DFT results

compound, symmetry, method, result
Gd3YFe4O12, #6, r²SCAN+U, electron density-of-states effective mass 3.8 m₀; conduction-band effective DOS at 300 K 1.8e+20 per cm³; energy separation to the next conduction band of the same spin 0.01 eV; exchange splitting between the conduction band minima of the two spin channels 0.01 eV; m_h* 2.4 m₀; DOS effective mass m*_DOS (holes) 2.7 m₀
Ba3F8, Cm, r2SCAN meta-GGA, electron density-of-states effective mass 15 m₀; conduction-band effective DOS at 300 K 1.4e+21 per cm³; energy separation to the next conduction band of the same spin 0.00 eV; m_h* 11 m₀; DOS effective mass m*_DOS (holes) 10 m₀; effective valence band density of states (300 K) 8.1e+20 per cm³